crystal  space group  theory  MLIP-relaxed volume (no DFT relaxation) [Å³/atom]  E$_f$ (MLIP energy and geometry, not DFT-relaxed) [eV per atom]  ΔE$_{MLIP}$ vs. competing phases (MLIP-relaxed, not DFT-relaxed) [meV per atom]
Na$_6$Zn$_3$As$_4$O$_{16}$  P1, #1  a learned potential, on a structure that the potential relaxed and DFT didn't  14.50  -1.865  20